First-principles data

At the DFT-r2SCAN level, Ta$_{3}$Te$_{4}$ (P6$_{3}$/m) shows a net moment per formula unit of 0.00 μB.
According to DFT-r2SCAN, VCrNi$_{2}$O$_{6}$ (P2$_{1}$/m) (remark: another spin order may be lower) has a net moment m per formula unit of 1.0 μB.
According to DFT-PBE, Co$_{7}$AgO$_{8}$ (R$\bar{3}$m) has a magnetic moment of 0.33 μB per formula unit.
According to DFT-r2SCAN, PdZr$_{3}$ (Cmcm) has a net moment per formula unit of 0.00 μB.
According to PBE+D3, Cr$_{2}$SiO$_{4}$ (Fddd) (remark: D3 may have made this false; in its own antiferromagnetic order) has a total magnetic moment of 0.00 μB per formula unit.
At the r2SCAN+rVV10 level, Sn$_{3}$HgSbP (P2$_{1}$/m) shows a total spin moment per formula unit of 0.00 μB.
According to DFT-r2SCAN, NbK$_{2}$HO$_{3}$ (I4mm) has a net magnetic moment of 0.00 μB per formula unit.
According to DFT-PBEsol, tetragonal Fe2TmSi2 (I4/mmm, #139) has a net moment of 2.49 μB/formula unit.
According to DFT-PBEsol, Cr$_{3}$Si$_{5}$B (Cmcm) has a magnetic moment of 0.00 μB/formula unit.
At the DFT-HSE06 level, hexagonal In2EuAs2 (P6_3/mmc, #194) shows a magnetic moment of 7.0 μB per formula unit.
At the DFT-r2SCAN level, Mn$_{13}$Li$_{8}$O$_{32}$ (R32) (remark: the magnetic order is undecided) shows a total magnetic moment of 35.00 μB per formula unit.
At the DFT-HSE06 level, Sc$_{2}$Sr$_{3}$O$_{5}$F$_{2}$ (I4/mmm) shows a total spin moment of 0.00 μB/formula unit.
At the DFT-PBEsol level, Fe$_{4}$Mn (Fmmm) (remark: other calculations of this phase find no net moment) shows a magnetic moment per formula unit of 9.24 μB.
At the DFT-r2SCAN level, VLa$_{4}$OSe$_{6}$ (P6$_{3}$mc) shows a magnetic moment of 0.00 μB per formula unit.
At the DFT-r2SCAN level, Li6Tl2P (P-3m1) shows a total magnetic moment of 0.00 μB per formula unit.
At the DFT-PBE level, B$_{4}$CN$_{4}$ (Amm2) shows a magnetic moment per formula unit of 0.00 μB.